First-principles data

- orthorhombic SrCuSn2 (Cmcm), single bismuth impurity atom: r2SCAN (remark: it replaces Sn; with a chemical potential of -0.27 eV for the replaced atom) enthalpy of dissolution of the solute from its elemental form -0.11 eV
- La2ZnNiS6 (P-1): r2SCAN+rVV10 max. atomic moment 1.35 Bohr magnetons, saturation magnetisation μ_0M_s 0.00 T, energy of the lowest non-ferromagnetic order relative to the ferromagnetic state -81 meV per magnetic atom
- tetragonal La2Ni3IrP4 (P-4m2): r2SCAN ωp 3.11 eV, RMS Fermi velocity 4.71 ×10⁵ m/s, interconnect figure of merit ρλ 26.1 ×10⁻¹⁶ Ω m², ωp,min 2.72 eV, largest principal value of ωp 3.29 eV, figure of merit ρλ along the optimal transport axis 22.6 ×10⁻¹⁶ Ω m²
- B19 TiPd: PBEsol frequency of the lowest Γ-point optical mode (negative values denote imaginary frequencies) 78.18 cm-1
- AgCdAlTe3 (Cm), F on Te's site, site 2a at 0.5 0 0.26, in the growth that favours it most: r2SCAN+rVV10 with HSE06 band edges formation energy with the Fermi level at midgap 2.26 eV
- orthorhombic BaCa2PdO5 (Immm), CB electrons: r2SCAN+SOC (remark: The undoped crystal's own electrons and holes change the coefficient by 10 μV/K or more up to 10²⁰ per cm³ at 300 K, up to 10²⁰ at 600 K and up to 10²⁰ at 900 K, and the second set's often at heavier doping and lower temperature too. Those values hang on the overlap, and on giving electrons and holes the same relaxation time. r2SCAN can close a real gap. HSE06 gives these bands a gap of 1.29 eV) thermopower at 900 K for a doping level of 1e+18 cm⁻³ -134 μV/K, thermopower at 900 K for a doping level of 1e+19 cm⁻³ -134 μV/K, thermopower at 900 K for a doping level of 1e+20 cm⁻³ -136 μV/K, thermopower at 900 K for a doping level of 1e+21 cm⁻³ -87 μV/K
- cubic Ba12Au6Sb (Im-3): r2SCAN compression modulus 18 GPa
- Ba2Pt2Zn (Fdd2): r2SCAN barium 5d density of states at the Fermi energy per eV per barium atom 0.52, platinum 5d density of states at the Fermi energy per eV per platinum atom 0.14, zinc 3d density of states at the Fermi energy per eV per zinc atom 0.007
- Ca3Zn2Ge3 (Cmcm): r2SCAN Re εr at 633 nm wavelength 16, ε″(633 nm) 27
- Pm-3m SrTiO3(100) on Fd-3m Ge(100): r2SCAN+rVV10 (remark: this method missed its lab check) valence-band offset (SrTiO3 minus Ge) -2.44 eV, conduction-band offset (SrTiO3 minus Ge) -0.55 eV
- beta-tin(II) sulfide (Cmcm): HSE06+SOC intrinsic a-axis conductivity normalised by the relaxation time τ at room temperature 2.2e-05 ×10¹⁸ per Ω m s, intrinsic a-axis conductivity normalised by the relaxation time τ at 600 K 0.012 ×10¹⁸ per Ω m s, intrinsic a-axis conductivity normalised by the relaxation time τ at 900 K 0.13 ×10¹⁸ per Ω m s, intrinsic σ/τ along b at room temperature 4e-05 ×10¹⁸ per Ω m s, intrinsic σ/τ along b at 600 K 0.024 ×10¹⁸ per Ω m s, intrinsic σ/τ along b at 900 K 0.28 ×10¹⁸ per Ω m s
- orthorhombic copper diselenide: r2SCAN DOS at EF 0.47 per eV per atom
- tetragonal Ti2Mn2IrPtAl2 (P-4m2): r2SCAN C11 340 GPa, C12 76.8 GPa, C13 132 GPa, C33 249 GPa, C44 130 GPa, C66 52.7 GPa
- tetragonal SrScS2F (P4/mmm): r2SCAN (remark: without LO-TO splitting) ω_max(Γ) 472 cm-1
- AlTi4N3 MAX phase, single scandium impurity atom: r2SCAN (remark: it replaces Ti) solution energy at the solubility limit 0.13 eV, change in volume on solute incorporation 3.2 Å³ per solute atom
- tetragonal HfZr3Zn4 (P4/mmm): r2SCAN calculated band gap including spin-orbit coupling 0.00 eV
- AgGaMo2O8 (P-3m1): r2SCAN (remark: has imaginary modes; without LO-TO splitting) ω_max(Γ) 990 cm-1
- amorphous NiTa (atomic ratio Ni:Ta = 50:50): r2SCAN (remark: a learned potential made the glass; some cells are partly ordered; this method failed its lab check) κ_tot at 600 K 9.86 W/m·K
- monoclinic Zn2MnTa2O8 (010) surface (C2/c), outermost layer 4 O, subsurface 2 O: r2SCAN+U local magnetic moment of the topmost Mn atoms 4.08 Bohr magnetons
- monoclinic NiAgCu2 (P2/m): r2SCAN shortest Ni nearest-neighbour distance 2.603 Å, largest Ni–ligand distance in the first coordination shell 2.667 Å
- triclinic Ba3WO6 (tribarium tungstate) (P-1), at a temperature of 300 K: r2SCAN frequency at 50% cumulative lattice thermal conductivity 40 cm-1, frequency at 90% cumulative lattice thermal conductivity 319 cm-1
- Cd3Zn5S4Se4 (P3m1), at 4 GPa: PBEsol CBM effective mass 0.12 m₀
- monoclinic GaTiF5 (C2/c): r2SCAN+U E_hull 169 meV atom⁻¹, theoretical density 3.25 g/cm³
- Bi2SiO5 (C2/c), electrons: r2SCAN+SOC thermopower at room temperature for a doping level of 1e+18 cm⁻³ -596 μV/K, thermopower at room temperature for a doping level of 1e+19 cm⁻³ -398 μV/K, thermopower at room temperature for a doping level of 1e+20 cm⁻³ -208 μV/K, thermopower at room temperature for a doping level of 1e+21 cm⁻³ -55 μV/K